marcasite-type RuTe2 in Pnnm, valence-band holes | r2SCAN + spin-orbit coupling (remark: The undoped crystal's own electrons and holes change the coefficient by 10 μV/K or more up to 10¹⁸ per cm³ at 600 K and up to 10¹⁹ at 900 K, and the second set's often at heavier doping and lower temperature too. Those values hang on the gap, and on giving electrons and holes the same relaxation time. r2SCAN usually makes a gap too narrow. HSE06 gives these bands a gap of 0.97 eV) | absolute Seebeck coefficient S(T = 300 K) at doping level N = 1e+18 cm⁻³ 437 μV/K | absolute Seebeck coefficient S(T = 300 K) at doping level N = 1e+19 cm⁻³ 245 μV/K | absolute Seebeck coefficient S(T = 300 K) at doping level N = 1e+20 cm⁻³ 90 μV/K | absolute Seebeck coefficient S(T = 300 K) at doping level N = 1e+21 cm⁻³ 35 μV/K